Calculated properties

* TaNi₃Zn₂ (P4/mmm, tetragonal): DFT (r2SCAN) V/N 12.4 Å³ per atom